KUO2(NO3)3 in C2/c / r²SCAN / energy distance from the lowest conduction band to the next 0.00 eV / effective mass of holes 21 m₀ / valence-band density-of-states effective mass 16 m₀ / effective density of states in the valence band at room temperature 1.7e+21 cm^-3 / energy separation between the two highest valence bands 0.00 eV
CaCo2 in Fd-3m / GGA-PBEsol / ρel-ph (T = 300 K, lowest-resistivity direction) 36.17 μΩ-cm / average phonon-limited current spin polarization 72 % / abs(mean current spin polarization), e–ph scattering only 72 % / maximum spin polarization of the phonon-limited current over all directions 72 %
YNi3AuB in P6/mmm / r²SCAN / vibrational Helmholtz free energy at 50 K 42 meV/atom / vibrational Helmholtz free energy at 100 K 39 meV/atom / vibrational Helmholtz free energy at 200 K 23 meV/atom / vibrational Helmholtz free energy at 298 K -3 meV/atom / vibrational Helmholtz free energy at 600 K -123 meV/atom / vibrational Helmholtz free energy at 1000 K -340 meV/atom
MgTi3C2N2 in P-3m1, Cu in dilute solid solution / r²SCAN / Cu solution enthalpy 2.96 eV / enthalpy of solution of Cu at saturation 3.08 eV / V(cell with one Cu solute) − V(pristine cell) 10.2 Å³ / ΔH_sol(saturation) − ΔH_sol(elemental reference) 0.11 eV
In5Al2As6Sb in Cm, neutral As-on-Al antisite defect (As_{Al}) (next to 4 As), periodic cell with 28 atoms / HSE / theoretical width of the largest electronic gap close to EF 0.205 eV / theoretical energy gap between occupied and unoccupied states 0.205 eV
AgIn3P2Se2 in P-4m2, at 300 K / r2SCAN+rVV10 / Λ_median of heat-carrying phonons 10 nm / median vg of heat-carrying phonons 1.4 km/s / τ_median of heat-conducting phonons 7.9 ps
WPt6Ag in P4/mmm, Mg-for-Ag substitution (Mg_{Ag}), 1 out of 4 / r2SCAN+SOC / electronic DOS in a window of about ±0.4 eV centered on the Fermi energy 0.603 states/eV per atom
K4CeTb3S8 in R-3m / r2SCAN+rVV10 / electron density-of-states effective mass 0.84 m₀ / CB effective density of states at room temperature 1.9e+19 cm^-3 / separation between the lowest conduction band and the next one of the same spin 0.00 eV / spin splitting between the conduction band edges 0.04 eV / valence-band density-of-states effective mass 17 m₀ / effective density of states in the valence band at room temperature 1.7e+21 cm^-3
iron(II) sulphate (FeSO4) in Pnma / r2SCAN+U / theoretical Eg (direct) 3.53 eV
LiAlO2 in P41212 / GGA-PBE / theoretical energy gap 4.6 eV
Ta4Nb2C5 in R-3m / r²SCAN / ΔHf -0.7 eV per atom
RbPt2Se3 in R-3m / GGA-PBEsol / cell volume per atom 27 Å³/atom